## HfZr₂Rh₂CuAl₃ (space group No. 38)
r2SCAN results
elastic stiffness C11: 191 GPa
elastic stiffness C12: 131 GPa
elastic stiffness C13: 128 GPa
elastic stiffness C22: 244 GPa
elastic stiffness C23: 93.6 GPa
elastic stiffness C33: 244 GPa

## Ba₂SrCaTe₄ (space group No. 10)
r²SCAN+rVV10 results
elastic stiffness C44: 29.4 GPa
elastic stiffness C55: 29.4 GPa
elastic stiffness C66: 21.3 GPa
elastic stiffness C15: -10.4 GPa
elastic stiffness C25: 10.4 GPa
elastic stiffness C35: 0.0 GPa

## Ba₃Ga₂ (space group No. 65)
r2SCAN results
elastic stiffness C11: 40.5 GPa
elastic stiffness C12: 9.5 GPa
elastic stiffness C13: 5.6 GPa
elastic stiffness C22: 23.0 GPa
elastic stiffness C23: 16.8 GPa
elastic stiffness C33: 32.9 GPa

## CaPtAu (space group No. 74)
r2SCAN results
elastic stiffness C11: 177 GPa
elastic stiffness C12: 72.9 GPa
elastic stiffness C13: 106 GPa
elastic stiffness C22: 197 GPa
elastic stiffness C23: 92.9 GPa
elastic stiffness C33: 169 GPa